Computed values

K₂Li₂PuO₄ [C2/m] | r2SCAN+U | sizes of spin moments (with spin-orbit coupling, Pu): 3.38 μB